Compound & Space group & Theory & Remark & Result \\
\hline
Ga5H9 & I4mm & rev-vdW-DF2 & doubtful: two programs disagree under rev-vdW-DF2 & cell volume 458.5 Å³; number of atoms in the cell 28; volume per atom 16.37 Å³ \\
Co2 Y3 Zn1 & P4/mmm & PET-OMat-S (machine-learned potential) & - & cell volume 121.0 Å³; number of atoms in the cell 6 \\
Fe1 Rb1 Te2 & C2/c & PET-OMat-S (machine-learned potential) & - & cell volume 571.7 Å³; number of formula units Z 4 \\
Y4Ir4Ga & C2/m & r2SCAN & - & cell volume (Z = 2) 376.9 Å³; volume per atom 20.94 Å³ \\
NaP3O8 & C2/m & HSE06 & - & cell volume 274.7 Å³; number of atoms in the cell 24 \\
Ca3 Co3 Pb1 Sn2 & Imm2 & PBE & - & cell volume (36 atoms) 778.0 Å³ \\
Nb1 O6 Sr1 V1 & P2_1/c & r²SCAN+rVV10 & - & cell volume 491.0 Å³; number of formula units Z 4 \\
C1 Ti1 Tl1 Zr1 & P-3m1 & PBEsol & - & cell volume (Z = 2) 132.2 Å³ \\